We ran GGA-PBE on WIrGa in F-43m and found that its ρ is 14.10 g/cm^3, its signed distance to the hull of all other phases (positive above) is 149 meV/atom, its cohesive energy (E_coh) is 6.30 eV/atom and its D(EF) is 0.04 per eV per atom.